DFT results

compound  space group  functional  result
CuLi<sub>2</sub>PS<sub>4</sub>  No. 39  GGA-PBEsol  volume of the conventional unit cell 583.7 Å³; number of atoms in the cell 32
InN<sub>4</sub>Sc<sub>2</sub>Y  No. 139  PET-OMAD-S (machine-learned potential)  volume of the conventional unit cell (Z = 2) 197.7 Å³
B<sub>2</sub>La<sub>2</sub>N<sub>2</sub>NiRh  No. 115  r²SCAN  volume of the conventional unit cell 107.8 Å³; number of atoms in the cell 8
Al<sub>2</sub>InP<sub>3</sub>  No. 156  MACE-MPA-0 (machine-learned potential)  volume of the conventional unit cell 135.3 Å³; number of formula units Z 1; volume per atom 22.55 Å³
Ca<sub>2</sub>InN<sub>4</sub>P  No. 31  r²SCAN  volume of the conventional unit cell (16 atoms) 229.0 Å³
HfS<sub>3</sub>SeTa  No. 6  r2SCAN+rVV10  volume of the conventional unit cell 128.7 Å³; number of atoms in the cell 6
C<sub>2</sub>NbTa  No. 187  r²SCAN  volume of the conventional unit cell 46.21 Å³; number of formula units Z 1
Ta8In  I4/mmm  PET-OMat-S (machine-learned potential)  volume of the conventional unit cell (Z = 2) 336.6 Å³
CaO<sub>6</sub>SrTi<sub>2</sub>  No. 123  revPBE  volume of the conventional unit cell (10 atoms) 122.0 Å³
hafnium titanate  No. 13  GGA-PBE  volume of the conventional unit cell 156.0 Å³; number of atoms in the cell 12
zirconium monosilicide  No. 63  GGA-PBEsol  volume of the conventional unit cell (8 atoms) 160.6 Å³
Ba<sub>3</sub>Ge<sub>16</sub>Rh<sub>4</sub>  No. 139  r²SCAN  volume of the conventional unit cell 956.8 Å³; number of formula units Z 2
elemental silicon  -  GGA-PBEsol  volume of the conventional unit cell (8 atoms) 160.6 Å³
GeRhSr  No. 129  r2SCAN+rVV10  volume of the conventional unit cell 147.4 Å³; number of atoms in the cell 6; volume per atom 24.57 Å³
AlGa<sub>2</sub>NSb<sub>2</sub>  No. 119  RPBE  volume of the conventional unit cell (12 atoms) 282.5 Å³
GeN<sub>8</sub>PbSi<sub>3</sub>Sn  No. 6  PET-OMat-S (machine-learned potential)  volume of the conventional unit cell 180.3 Å³; number of atoms in the cell 14